First-principles data

3R-MoS₂ in R3m, 2D sheet, 2 layers by r²SCAN+rVV10 => cleavage energy 0.37 J/m2